PBEsol run on tetragonal ordered Cs0.5Rb0.5CaAs0.5Sb0.5 (space group P4mm, no. 99) finished: lowest ω_opt(Γ) (< 0 if imaginary) = 40.55 cm^-1, average ε∞ = 6.257, long-wavelength index of refraction (isotropic average) = 2.501, linear birefringence (e-ray index minus o-ray index) = -0.082
HSE06 run on orthorhombic ordered Rb0.75K0.25Br (space group Cmmm, no. 65) finished: theoretical band gap = 5.55 eV
r²SCAN run on orthorhombic Zr6AlC4 (space group Cmcm, no. 63) finished: 44 component of the elastic stiffness tensor in Voigt notation = 97.7 GPa, 55 component of the elastic stiffness tensor in Voigt notation = 133 GPa, 66 component of the elastic stiffness tensor in Voigt notation = 149 GPa
r²SCAN run on CrP2/Ge(111) Schottky contact finished: specific interfacial energy = 1.33 J/m²
HSE06 run on monoclinic Li2Cu2TiTe4 (space group C2/m, no. 12) finished: largest unsigned sphere-projected magnetic moment among titanium sites = 0.34 Bohr magnetons
HSE06 run on orthorhombic SrSmInSeS3 (space group Pnma, no. 62) (remark: 4f levels left out) finished: theoretical smallest valence-to-conduction band separation at the same k-point = 3.22 eV, theoretical band gap in the presence of spin-orbit coupling = 3.02 eV
r²SCAN run on rhombohedral SrSnF6 (space group R-3, no. 148) finished: 15 component of the elastic stiffness tensor in Voigt notation = -2.5 GPa
r²SCAN run on trigonal Co2GaGe2 (space group P-3m1, no. 164) finished: theoretical density = 8.23 g/cc, formation energy with respect to competing phases = 50 meV per atom, cohesive energy = 4.08 eV/atom, Fermi-level density of states = 0.30 per eV per atom
r²SCAN run on tetragonal CoGaGe (space group P4/nmm, no. 129) finished: Ga NQCC (absolute value) = 21.6 MHz, highest NQR transition frequency for Ga = 10.8 MHz, electric field gradient (EFG) Vzz at germanium nuclei = -6.71 ×10²¹ V/m², quadrupole asymmetry parameter for germanium = 0.00, Ge NQCC (absolute value) = 31.8 MHz, highest NQR transition frequency for Ge = 5.30 MHz
r2SCAN + spin-orbit coupling run on CsCl-type IrAl, positive charge carriers (holes) (remark: The undoped crystal's own electrons and holes change the coefficient by 10 μV/K or more up to 10²¹ per cm³ at 300 K, up to 10²¹ at 600 K and up to 10²¹ at 900 K, and the second set's often at heavier doping and lower temperature too. Those values, of which some even have their sign reversed, hang on the overlap, and on giving electrons and holes the same relaxation time. HSE06 gives these bands no gap) finished: thermopower S with 1e+18 carriers/cm³ at 600 K = -6 μV K⁻¹, thermopower S with 1e+19 carriers/cm³ at 600 K = -6 μV K⁻¹, thermopower S with 1e+20 carriers/cm³ at 600 K = -6 μV K⁻¹, thermopower S with 1e+21 carriers/cm³ at 600 K = -4 μV K⁻¹
r²SCAN run on monoclinic SrNiPdBi2 (space group P21/m, no. 11) finished: orbital-resolved DOS at EF for Sr 4d (eV⁻¹ per Sr atom) = 0.33, orbital-resolved DOS at EF for Ni 3d (eV⁻¹ per Ni atom) = 0.54, orbital-resolved DOS at EF for Pd 4d (eV⁻¹ per Pd atom) = 0.33, orbital-resolved DOS at EF for Bi 6s (eV⁻¹ per Bi atom) = 0.041, orbital-resolved DOS at EF for Bi 6p (eV⁻¹ per Bi atom) = 0.46
r²SCAN run on VSn2/AlGaN2(000-1) Schottky contact finished: specific interfacial energy = 1.64 J/m²
r²SCAN run on CoxFe1−xB (x = 0.5) (space group Pnma, no. 62), configurationally random alloy finished: mean absolute spin magnetic moment within Fe atomic spheres = 1.85 Bohr magnetons, mean absolute spin magnetic moment within Co atomic spheres = 0.27 Bohr magnetons
r²SCAN run on Zr3Ir2PdZnGa2 (space group Amm2) finished: B0 = 163 GPa
r2SCAN+rVV10 with HSE06 band edges run on kesterite Cu2ZnGeTe4, N replacing Te, at the chemical potential limit most favorable to the defect finished: formation energy for EF in the middle of the band gap = 2.64 eV
r2SCAN+U run on trigonal BaFeOsO6 (space group P312, no. 149) finished: ΔE_hull = 38 meV per atom, theoretical density = 5.95 g/cc, formation enthalpy with spin-orbit coupling = -1.821 eV/atom
HSE06+D3(BJ) run on beta-SeO2 (space group Pmc21), +0.8% biaxial strain in the (001) plane finished: lowest ω_opt(Γ) (< 0 if imaginary) = 39.87 cm^-1
r²SCAN run on monoclinic La2ReOs2B5 (space group C2, no. 5), Os-189 Moessbauer spectrometry finished: δ(Os) relative to the ¹⁸⁹Ir source = -0.60 mm/s
r²SCAN run on monoclinic ScPd8Ga2 (space group C2/m, no. 12) finished: Ga NQCC (absolute value) = 15.1 MHz, highest NQR transition frequency for Ga = 8.46 MHz
HSE06 + spin-orbit coupling run on Si–Si1−xGex (x = 0.90625) heterointerface on Si0.6875Ge0.3125(001) finished: ΔEc (second layer relative to the first layer) = 0.540 eV, ΔEv (first layer relative to the second layer) = -0.792 eV, theoretical bandgap of the first layer = 0.918 eV, theoretical bandgap of the second layer = 0.665 eV
LDA run on monoclinic ordered In1.5Al0.5Se3 (space group Cm, no. 8), Sn replacing In (4-fold site), 1 of 12 replaced (remark: doubtful: it includes the strain energy of another functional's geometry) finished: substitution energy = 0.35 eV
r²SCAN run on PtSnS (space group Pca21) (remark: signs depend on the cell's orientation) finished: electrooptic constant r33 = -1.60 pm/V, electrooptic constant r51 = 0.46 pm/V, electrooptic constant r42 = 0.33 pm/V, electrooptic constant r23 = -0.16 pm/V, electrooptic constant r13 = -0.04 pm/V
r2SCAN+rVV10 run on BaIr2F12 (space group P-1) finished: NN Ir–F separation = 1.82 Å, NN Ba–F separation = 2.73 Å
r²SCAN run on orthorhombic BaAu10Sb (space group Pmmm, no. 47) finished: DOS(EF) (with SOC) = 0.36 per eV per atom
HISS run on Fe2CoNi (space group R3m), (11-20) surface, 3.7 Å film finished: theoretical band gap = 0.00 eV
r2SCAN+D3(BJ) run on ZrV2S3Se3 (space group P3m1) finished: heat of formation = -1.12 eV/atom
PBEsol run on CeCuOS (space group P4/nmm) finished: average DOS within approximately ±0.4 eV of the Fermi level = 1.618 states/eV per atom, spin polarization ratio near the Fermi energy = 76.46 %, largest atomic spin magnetic moment = 0.780 Bohr magnetons
HSE06 run on hexagonal Ti2CuPdGa2 (space group P-6m2, no. 187) (remark: doubtful: it includes the strain energy of another functional's geometry) finished: heat of formation = -0.52 eV/atom
r2SCAN+rVV10 with HSE06 band edges run on monoclinic BiGaTe (space group Cm, no. 8), F replacing Te, site at 0.25 0 0.68, multiplicity 2, Wyckoff letter a finished: transition level (+1/-1) above Ev = 0.69 eV, transition level (+1/-1) below Ec = 0.80 eV
r2SCAN+rVV10 run on Ru(0001) on La-ended La2SiO5(010) (X1 oxyorthosilicate structure) (remark: this method failed a lab check: a work of adhesion's change between two substrates) finished: work of separation = 1.21 J/m², W_adh (upper limit 2 × metal surface energy) = 1.21 J/m², wetting angle = 129 °
r²SCAN run on Na2(SH)(SeH) (space group Pmc21) finished: hole effective mass along the c axis = 0.60 m_e, hole effective mass along b = 4.9 m_e
r²SCAN run on Sc2IrAu (space group P4/mmm) finished: ε2 at 3 eV excluding the intraband (Drude) term = 7.1, ε2 at 5 eV excluding the intraband (Drude) term = 13